Computed values

GaInS2Te [No. 9] by r2SCAN+D3(BJ) → volume of the conventional unit cell 558.4 Å³, number of formula units Z 4